{"formula": "Ti₅HfCN₅", "sg": "P3m1, #156", "xc": "DFT-PBEsol", "lowest optical-branch frequency at the BZ center (negative for an imaginary mode) [cm⁻¹]": 100.8, "phonon-induced electrical resistivity parallel to the basal plane at room temperature [micro-ohm cm]": 18.55, "phonon contribution to the c-axis resistivity at room temperature [micro-ohm cm]": 21.83, "electron-phonon coupling constant λ": 0.584, "average distance an electron travels between collisions at room temperature [nm]": 4.918}
{"formula": "tantalum iron cobalt silicide TaFeCoSi", "sg": "F4̄3m, #216", "xc": "BEEF-vdW", "lowest optical-branch frequency at the BZ center (negative for an imaginary mode) [cm⁻¹]": 194.5}
{"formula": "monoclinic nitrogen dioxide", "case": "at 2 GPa", "xc": "PBEsol+D3", "lowest optical-branch frequency at the BZ center (negative for an imaginary mode) [cm⁻¹]": 61.63}
{"formula": "ZnGa₂SiAs₄", "sg": "I4̄2m, #121", "case": "-2% biaxial strain in the (100) plane", "xc": "PET-OMAD-S (machine-learned potential)", "lowest optical-branch frequency at the BZ center (negative for an imaginary mode) [cm⁻¹]": 69.59}
{"formula": "ordered In₀.₈Ga₀.₂Sb", "sg": "Imm2, #44", "xc": "DFT-r2SCAN", "lowest optical-branch frequency at the BZ center (negative for an imaginary mode) [cm⁻¹]": 37.74}
{"formula": "SrCaIr4Ge4", "sg": "Cmmm", "case": "+1.5% biaxial strain in the (001) plane", "xc": "DFT-HSE06", "lowest optical-branch frequency at the BZ center (negative for an imaginary mode) [cm⁻¹]": 79.25}
{"formula": "barium hexafluorosilicate", "sg": "R3̄m, #166", "case": "+3% uniaxial strain along [0001]", "xc": "DFT-PBEsol", "lowest optical-branch frequency at the BZ center (negative for an imaginary mode) [cm⁻¹]": 19.57}
{"formula": "CdSnAsSb", "sg": "Cc, #9", "xc": "DFT-PBEsol", "lowest optical-branch frequency at the BZ center (negative for an imaginary mode) [cm⁻¹]": 34.60}
{"formula": "potassium zinc indium chloride KZnInCl₆", "sg": "P312, #149", "xc": "DFT-r2SCAN", "lowest optical-branch frequency at the BZ center (negative for an imaginary mode) [cm⁻¹]": 64.94}
{"formula": "hafnium titanium sulfide HfTi₂S₆", "sg": "R3̄, #148", "case": "on the lattice of HfZr2S6", "xc": "rVV10", "remark": "doubtful: the cells may differ in a second way, such as a distortion that only some of them made, so their differences needn't come from the stated change", "lowest optical-branch frequency at the BZ center (negative for an imaginary mode) [cm⁻¹]": 66.25}
{"formula": "intermetallic AgCuAl", "sg": "I4mm, #107", "xc": "PET-OMAD-S (machine-learned potential)", "lowest optical-branch frequency at the BZ center (negative for an imaginary mode) [cm⁻¹]": 145.0}
{"formula": "intermetallic WIr₃", "sg": "Pm3̄m, #221", "xc": "HISS", "lowest optical-branch frequency at the BZ center (negative for an imaginary mode) [cm⁻¹]": 103.8}